Simulation summary

MgB (space group Cmcm) by r²SCAN → mass density 2.38 g cm⁻³, atomisation energy per atom 3.95 eV per atom, D(E_F) 0.199 per eV per atom
Hf₂Ag₅ (space group I4/mmm) by MS-B86bl → optical reflectance for 589 nm light 59.37 %, 589 nm refractive index 2.692, imaginary refractive index (589 nm) 3.588, 193 nm refractive index 1.141, imaginary refractive index (193 nm) 1.551
Y₄AuBiSe₂ (space group P2/m) by r2SCAN+rVV10 → Bi 6p electron count per atom (filled states) 3.8, centre of gravity of the occupied Bi 6p states with respect to the Fermi energy -2.70 eV, Se 4p electron count per atom (filled states) 4.6, centre of gravity of the occupied Se 4p states with respect to the Fermi energy -4.79 eV
Ag2PbAlF8 (space group P-1) by r²SCAN → magnitude of the Ag spin magnetic moment with spin-orbit coupling 0.31 μB, total spin magnetic moment with spin-orbit coupling 0.98 μB per formula unit
Sc₂ZrNi₂ (space group P4/mbm) by r²SCAN → unscreened Drude ħω_p 3.00 eV, −ε_1/ε_2 at 633 nm 0.03, percentage of solar radiation absorbed by an opaque slab 43 %, luminous transmittance of a 10 nm thick film 23 %, hyperbolic spectral bandwidth Δ(ħω) 0.00 eV
ZrGeTe4 (space group Cmc21), F on Te's site, site 4a at 0 0.22 0.42 by r2SCAN+rVV10 with HSE06 band edges (remark: further charges may be stable) → (0/+) thermodynamic transition level above the valence band edge 0.72 eV, (0/+) thermodynamic transition level below the conduction band edge 0.02 eV
HgZn5Se2Te4 (space group P3) by GGA-PBEsol → E_form -0.40 eV per atom
C₉H₅N (space group P1̄) by r2SCAN+rVV10 → E_form 0.33 eV per atom